Computed values

Crystal  Space group  Method  Result
CaScBi  No. 139  r2SCAN+rVV10  interband ε2 (3 eV) 14; interband ε2 (5 eV) 9.0
RhPdB  Fdd2  r²SCAN  interband ε2 (0.5 eV) 77; interband ε2 (0.75 eV) 63; interband ε2 (1 eV) 42; interband ε2 (1.25 eV) 32; interband ε2 (1.5 eV) 24; interband ε2 (2 eV) 16
Sr2InGaN  No. 11  r2SCAN+rVV10  interband ε2 (3 eV) 6.3; interband ε2 (5 eV) 4.9
TaNb12Rh3  No. 47  r²SCAN  interband ε2 (3 eV) 17; interband ε2 (5 eV) 13
Hg4I  No. 12  r2SCAN+rVV10  interband ε2 (3 eV) 18; interband ε2 (5 eV) 4.5
LaScPd5Si2  P4/mmm  r²SCAN  interband ε2 (3 eV) 11; interband ε2 (5 eV) 9.0
BaAg5Al2  No. 71  r²SCAN  interband ε2 (3 eV) 4.0; interband ε2 (5 eV) 4.8
Ti6C2O3N  C2/m  r²SCAN  interband ε2 (3 eV) 3.8; interband ε2 (5 eV) 6.4
ScMg2Au  No. 63  r²SCAN  interband ε2 (0.5 eV) 81; interband ε2 (0.75 eV) 49; interband ε2 (1 eV) 42; interband ε2 (1.25 eV) 37; interband ε2 (1.5 eV) 28; interband ε2 (2 eV) 14
Cu2GeTe3  Imm2  r2SCAN+rVV10  interband ε2 (0.5 eV) 12; interband ε2 (0.75 eV) 11; interband ε2 (1 eV) 11; interband ε2 (1.25 eV) 13; interband ε2 (1.5 eV) 9.5; interband ε2 (2 eV) 6.4
Sr3Mn2IrO9  No. 164  r2SCAN+U  interband ε2 (0.5 eV) 7.4; interband ε2 (0.75 eV) 6.0; interband ε2 (1 eV) 4.7; interband ε2 (1.25 eV) 4.7; interband ε2 (1.5 eV) 7.4; interband ε2 (2 eV) 8.4
LaRhSn  No. 62  r²SCAN  interband ε2 (3 eV) 14; interband ε2 (5 eV) 9.5
NbIr4Al5  P4/mmm  r²SCAN  interband ε2 (3 eV) 13; interband ε2 (5 eV) 8.1
La5Sb4Te  No. 71  r2SCAN+rVV10  interband ε2 (3 eV) 10; interband ε2 (5 eV) 9.6
La2IrS  No. 166  r2SCAN+rVV10  interband ε2 (0.5 eV) 6.8; interband ε2 (0.75 eV) 8.7; interband ε2 (1 eV) 8.2; interband ε2 (1.25 eV) 3.1; interband ε2 (1.5 eV) 4.9; interband ε2 (2 eV) 8.5
Mg2Pt5Sn  No. 55  r²SCAN  interband ε2 (3 eV) 12; interband ε2 (5 eV) 6.4
Ti6WAl5  No. 65  r²SCAN  interband ε2 (3 eV) 16; interband ε2 (5 eV) 8.2
Sc3Rh2PtGa3  No. 189  r²SCAN  interband ε2 (0.5 eV) 70; interband ε2 (0.75 eV) 55; interband ε2 (1 eV) 45; interband ε2 (1.25 eV) 26; interband ε2 (1.5 eV) 19; interband ε2 (2 eV) 15
Sc12Pt6Bi  No. 204  r²SCAN  interband ε2 (0.5 eV) 36; interband ε2 (0.75 eV) 44; interband ε2 (1 eV) 32; interband ε2 (1.25 eV) 29; interband ε2 (1.5 eV) 30; interband ε2 (2 eV) 17
RuRh2Ga4  No. 139  r²SCAN  interband ε2 (0.5 eV) 33; interband ε2 (0.75 eV) 39; interband ε2 (1 eV) 40; interband ε2 (1.25 eV) 19; interband ε2 (1.5 eV) 21; interband ε2 (2 eV) 18
Mg4Cu3Ag  No. 123  r²SCAN  interband ε2 (0.5 eV) 19; interband ε2 (0.75 eV) 23; interband ε2 (1 eV) 14; interband ε2 (1.25 eV) 12; interband ε2 (1.5 eV) 15; interband ε2 (2 eV) 22
ScTaRu2  Fm-3m  r²SCAN  interband ε2 (0.5 eV) 86; interband ε2 (0.75 eV) 40; interband ε2 (1 eV) 25; interband ε2 (1.25 eV) 25; interband ε2 (1.5 eV) 27; interband ε2 (2 eV) 22
Pd3AgB  No. 221  r²SCAN  interband ε2 (0.5 eV) 35; interband ε2 (0.75 eV) 37; interband ε2 (1 eV) 50; interband ε2 (1.25 eV) 42; interband ε2 (1.5 eV) 34; interband ε2 (2 eV) 31
Ag5Ga2  No. 15  r²SCAN  interband ε2 (3 eV) 6.4; interband ε2 (5 eV) 3.8